Simulation summary

Compound	Symmetry	Functional	Remark	Result
MoPd2	Immm	r2SCAN meta-GGA	-	total magnetic moment 0.00 μB/formula unit
CoTi2Se4	C2/m	r2SCAN meta-GGA	-	magnetic moment 0.00 μB per formula unit
HfCr8B12	Immm	DFT (PBE)	-	net moment 0.04 μB/formula unit
YNbO4	P2/c	SCAN	-	total spin moment per formula unit 0.00 μB
columbite CoNb2O6	-	HSE06+D3	D3 may have made this false	total magnetic moment per formula unit 3.00 Bohr magnetons
Li2BeSiO4	C2221	r2SCAN meta-GGA	-	total magnetic moment per formula unit 0.00 μB
RbCeSnSe4	P4/nbm	r2SCAN meta-GGA	the magnetic order is undecided	total magnetic moment 1.00 μB per formula unit
CrAu4Zn3	R-3m	r2SCAN meta-GGA	-	magnetic moment 0.00 μB per formula unit
Ir5HgPb2Sn4	P-3m1	r2SCAN meta-GGA	-	total magnetic moment per formula unit 0.00 Bohr magnetons
Cu2Sc3GaO8	R-3m	DFT (PBE)	another spin order may be lower	magnetic moment 2.00 μB/formula unit
Hf3N	R-3c	r2SCAN meta-GGA	-	total magnetic moment 0.00 μB per formula unit
Ti3Al5	P4/mmm	r2SCAN meta-GGA	-	magnetic moment per formula unit 0.00 μB
Nd3SrN	Pm-3m	LDA+U	another spin order may be lower	total spin moment 10.43 μB/formula unit
K2ScTe3O12	R-3m	r2SCAN meta-GGA	-	total magnetic moment per formula unit 1.00 Bohr magnetons
Ca4Cu3Al	Cm	r2SCAN meta-GGA	-	total spin moment per formula unit 0.00 μB
Fe2Co2Ge	R-3m	r2SCAN meta-GGA	-	magnetic moment 8.59 μB per formula unit
KV2O4	Pmmn	r2SCAN meta-GGA	the magnetic order is undecided	net magnetic moment 3.00 μB per formula unit
Ti2SiO6	I-4	r2SCAN+rVV10	-	total magnetic moment 0.00 μB per formula unit
CdCoF5	Immm	DFT (PBEsol)	doubtful: two programs disagree under PBEsol; another spin order may be lower	magnetic moment per formula unit 3.97 μB
KBa7Fe4S16	Pm	r2SCAN+rVV10	-	total spin moment 0.09 μB/formula unit
Eu2BrF3	P-3m1	r2SCAN meta-GGA	the magnetic order is undecided	total spin moment per formula unit 14.00 μB
KAgTa2O6	Fm-3m	r2SCAN meta-GGA	-	total magnetic moment per formula unit 0.00 μB
Cs2HgGeTe4	I-42m	vdW-DF3-opt2	-	magnetic moment 0.00 μB per formula unit
NbVCN	P-6m2	HSE06 hybrid DFT	another spin order may be lower	magnetic moment 1.23 μB per formula unit